Calculated properties

r²SCAN+rVV10 gives tetragonal MgCdSe$_{2}$ (space group I$\bar{4}$2d) (at T = 300 K) a lattice thermal conductivity within one 100 nm grain (a) of 2.6 W/(m K), a lattice thermal conductivity within one 100 nm grain (b) of 2.6 W/(m K) and a lattice thermal conductivity within one 100 nm grain (c) of 2.5 W/(m K).
r²SCAN+rVV10 predicts that rhombohedral RbPrSe$_{2}$ (space group R$\bar{3}$m) (at T = 300 K) has a lattice thermal conductivity within one 100 nm grain (a) of 3.0 W/(m K), a lattice thermal conductivity within one 100 nm grain (b) of 3.0 W/(m K) and a lattice thermal conductivity within one 100 nm grain (c) of 1.4 W/(m K).
DFT-r2SCAN gives monoclinic Cu$_{2}$SiS$_{3}$ (at T = 300 K) a lattice thermal conductivity within one 100 nm grain (a) of 1.8 W/(m K), a lattice thermal conductivity within one 100 nm grain (b) of 1.6 W/(m K) and a lattice thermal conductivity within one 100 nm grain (c) of 2.3 W/(m K).
r²SCAN+rVV10 predicts that monoclinic K$_{2}$CaThSe$_{4}$ (space group P2/m) (at T = 300 K) has a lattice thermal conductivity within one 100 nm grain (a) of 1.8 W/(m K), a lattice thermal conductivity within one 100 nm grain (b) of 3.0 W/(m K) and a lattice thermal conductivity within one 100 nm grain (c) of 1.3 W/(m K).
r²SCAN+rVV10 gives orthorhombic YbBr$_{2}$ (space group Pbca) (at T = 300 K) a lattice thermal conductivity within one 100 nm grain (a) of 0.92 W/(m K), a lattice thermal conductivity within one 100 nm grain (b) of 0.55 W/(m K) and a lattice thermal conductivity within one 100 nm grain (c) of 0.86 W/(m K).
DFT-r2SCAN gives tetragonal MgP (space group P4$_{2}$/mnm) (at T = 300 K) a lattice thermal conductivity within one 100 nm grain (a) of 6.8 W/(m K), a lattice thermal conductivity within one 100 nm grain (b) of 6.8 W/(m K) and a lattice thermal conductivity within one 100 nm grain (c) of 7.9 W/(m K).
r²SCAN+rVV10 predicts that triclinic CsSb$_{2}$S$_{4}$ (space group P$\bar{1}$) (at T = 300 K) has a lattice thermal conductivity within one 100 nm grain (a) of 0.59 W/(m K), a lattice thermal conductivity within one 100 nm grain (b) of 1.1 W/(m K) and a lattice thermal conductivity within one 100 nm grain (c) of 0.68 W/(m K).
DFT-r2SCAN predicts that monoclinic Ca$_{3}$CuIrO$_{6}$ (space group C2/c) (at T = 300 K) has a lattice thermal conductivity within one 100 nm grain (a) of 2.9 W/(m K), a lattice thermal conductivity within one 100 nm grain (b) of 1.7 W/(m K) and a lattice thermal conductivity within one 100 nm grain (c) of 3.0 W/(m K).